Simulation summary

According to RPA, on RPBE's structures, a (0001)-oriented PdPtTe3 surface [R-3m, #166] (sites: 1) has an adsorption energy of OH in the RPA of 1.38 eV, an adsorption energy of OOH in the RPA of 4.61 eV and an adsorption energy of OH less that of OOH in the RPA of -3.23 eV.